When SbAsSe$_3$ (Pnma) is calculated with HSE06 hybrid DFT, the computed band gap is 0.92 eV.
We ran r2SCAN+rVV10 on Cmcm TiSi2(010) on Fd-3m LaPt2(100) and found that its work of separation is 3.06 J/m², its shortest distance across is 2.32 Å and its contact potential is 0.236 eV.
We ran r2SCAN meta-GGA on La$_2$Ni$_3$As (Fmmm) and found that its mean Bader basin volume (La) is 21.7 Å³, its mean Bader basin volume (Ni) is 17.8 Å³ and its mean Bader basin volume (As) is 23.2 Å³.
When RbSr$_2$PuO$_5$ (Immm) is calculated with r2SCAN meta-GGA, the mean electron mass is 42.00 electron masses.